Calculated properties

Ga2Mg2N4Sr in No. 8 by HISS -> band gap calculated with HISS 3.82 eV, calculated E_g^dir − E_g (HISS) 0.00 eV
MgSe3Zn2 in No. 44 by HISS -> band gap calculated with HISS 3.27 eV, calculated E_g^dir − E_g (HISS) 0.00 eV